When Cu_La in La₃CuGeSe₇ (P6₃, #173) (in the growth regime where the defect forms most readily) is calculated with r2SCAN+rVV10 with HSE06 band edges, the formation energy with Fermi level in mid gap is 1.21 eV.